- Ba2ZrMnO6 (Fm-3m, No. 225): r2SCAN+rVV10 (remark: not the ground state) M_tot 3.0 μB per formula unit